Simulation summary

YWO4 (C2)
functional: r2SCAN+U
net spin moment: 0.00 μB/atom

Fe9AlZn2 (P-3m1)
functional: DFT-PBEsol
net spin moment: 1.70 μB/atom

La3CuAg (Cmcm)
functional: DFT (r2SCAN)
net spin moment: 0.00 μB/atom

Fe2PdSn (P3m1)
functional: DFT (r2SCAN)
remark: the magnetic order is undecided
net spin moment: 1.34 μB/atom

Heusler Ni2VSn
functional: rVV10
remark: in its own antiferromagnetic order
net spin moment: 0.00 μB/atom

Sc4S3 (R-3m)
functional: DFT (r2SCAN)
net spin moment: 0.00 μB/atom

La2MgCoO6 (R-3)
functional: r2SCAN+U
net spin moment: 0.00 μB/atom

GdPdZn2Al (Imm2)
functional: DFT-PBEsol
net spin moment: 1.42 μB/atom

spinel Yb2MgSe4
functional: r2SCAN+rVV10
net spin moment: 0.00 μB/atom

CaCe2Br6 (C2/m)
functional: r2SCAN+rVV10
net spin moment: 0.44 μB/atom

CaIrFeGe2 (F222)
functional: hybrid DFT (HSE06)
net spin moment: 0.65 μB/atom

CsVSe2 (C2/c)
functional: DFT-PBEsol
net spin moment: 0.11 μB/atom